DFT results

With r²SCAN, we obtain for Ba2 Cu1 Ga7 (P-4m2, tetragonal) a permittivity at 633 nm (ε1) of -1.2 and a permittivity at 633 nm (ε2) of 28.

Calculations on an O-site vacancy in Bi7 O18 Ta3 (P1, triclinic) (site 1a: 0.32 0.47 0.93) with HSE06 (remark: further charges may be stable) yield a transition level above valence band (+2/0) of 2.50 eV and a transition level below conduction band (+2/0) of 1.16 eV.

Calculations on Mn1 Si6 V2 (C222, orthorhombic) with r²SCAN yield an elastic constant (C44) of 155 GPa, an elastic constant (C55) of 153 GPa and an elastic constant (C66) of 173 GPa.

Calculations on triclinic Mg2V2O7 (010) covered by cubic Ag (111) with r2SCAN+rVV10 with HSE06 band edges (remark: this method failed a lab check: a barrier's change between two metals on one substrate) yield an electron barrier of 0.51 eV and a hole barrier of 3.71 eV.

With r²SCAN, we obtain for K1 Lu1 S4 Si1 (P21, monoclinic) a hole mass (along b) of 1.2 m_e, a hole mass (at 12° from [10−1]) of 2.2 m_e and a hole mass (at 6° from [101]) of 8.3 m_e.

Calculations on Au1 Na2 O2 Rb1 (Pnnm, orthorhombic) with r2SCAN + spin-orbit coupling yield a valence spin splitting of 0.00 meV, a valence spin splitting coefficient α of 0.00 eV Å, a conduction spin splitting of 0.00 meV and a conduction spin splitting coefficient α of 0.00 eV Å.

With r2SCAN+rVV10, we obtain for Sr2ZnP2 (Cmc21) (at 300 K) a median speed (heat carriers along the best direction) of 2.0 km/s and a median lifetime (heat carriers along the best direction) of 4.3 ps.

Calculations on Ga1 Mg2 O6 V1 (R3, rhombohedral) (lattice fixed to that of Mg2InVO6) with WC yield a hole mass (harmonic mean over directions) of 1.606 m_e.